| formula | symmetry | theory | result |
|---|---|---|---|
| Zn8Sc15RhO32 | R-3m | HSE06 | unit cell volume (hexagonal axes) 1984 Å³; number of atoms in the cell 168; volume per atom 11.81 Å³ |
| AuPt2Te6 | P-31m, no. 162 | LDA | unit cell volume 215.5 Å³; number of formula units Z 1 |
| ZrIr7 | Fm-3m | GFN1-xTB (tight binding) | unit cell volume (32 atoms) 526.0 Å³ |
| In7O28V8W | C2, no. 5 | r²SCAN+U | unit cell volume 1172 Å³; number of atoms in the cell 88 |
| CdMg | P-6m2, no. 187 | PW91 | unit cell volume 43.96 Å³; number of formula units Z 1 |
| lead monotelluride | P6_3/mmc, no. 194 | r2SCAN | unit cell volume (4 atoms) 172.1 Å³ |
| Au3LiO2 | R-3m, no. 166 | SevenNet-l3i5 (machine-learned potential) | unit cell volume (hexagonal axes) 292.9 Å³; number of formula units Z 3 |
| Hg3S10Sr7 | Pm, no. 6 | r2SCAN | unit cell volume (20 atoms) 540.6 Å³; volume per atom 27.03 Å³ |
| CuPt | Pm-3m, no. 221 | LDA | unit cell volume (2 atoms) 25.82 Å³ |
| Al6AsP2Sb3 | C2/m, no. 12 | HSE06 | unit cell volume (Z = 2) 474.8 Å³ |
| AsCaCu | P4/nmm, no. 129 | OFR2 | unit cell volume 113.6 Å³; number of formula units Z 2 |
| Al4As5Ga | I-4, no. 82 | GFN1-xTB (tight binding) | unit cell volume 442.8 Å³; number of formula units Z 2; volume per atom 22.14 Å³ |
| Ag2Au2AsP3O8 | Pm | rev-vdW-DF2 | unit cell volume 249.1 Å³; number of formula units Z 1 |
| Al2AsB4P5 | Pmm2, no. 25 | r2SCAN | unit cell volume (12 atoms) 176.3 Å³ |
| Al2AsSb | P-4m2 | PET-OMat-S (machine-learned potential) | unit cell volume 107.1 Å³; number of atoms in the cell 4; volume per atom 26.76 Å³ |
| CsPt2Se3 | R-3m, no. 166 | PET-OMat-S+D3(BJ) (machine-learned potential) | unit cell volume (hexagonal axes) 1002 Å³; number of formula units Z 6 |
| Cu4InLu | F-43m, no. 216 | SevenNet-0 (machine-learned potential) | unit cell volume 369.1 Å³; number of formula units Z 4; volume per atom 15.38 Å³ |
| InB3P3As | Cm | r2SCAN | unit cell volume 246.6 Å³; number of atoms in the cell 16; volume per atom 15.41 Å³ |
| MgO5Sn2 | Cc, no. 9 | r2SCAN | unit cell volume 380.5 Å³; number of formula units Z 4; volume per atom 11.89 Å³ |
| Mg2O8SrV2 | R3m, no. 160 | HSE06 | unit cell volume (hexagonal axes) 485.6 Å³; number of atoms in the cell 39; volume per atom 12.45 Å³ |
| Cd2AgInS4 | Cm | r2SCAN | unit cell volume (16 atoms) 400.9 Å³ |
| Ga4LuNi | Cmcm, no. 63 | r2SCAN | unit cell volume (Z = 4) 391.0 Å³; volume per atom 16.29 Å³ |
| ScZrSi2Bi2 | P4mm | PET-MAD-S 1.6 (machine-learned potential) | unit cell volume (6 atoms) 131.7 Å³; volume per atom 21.95 Å³ |
| Ge4Pt3Sr2Zn | P-4m2, no. 115 | SevenNet-l3i5 (machine-learned potential) | unit cell volume (10 atoms) 203.6 Å³ |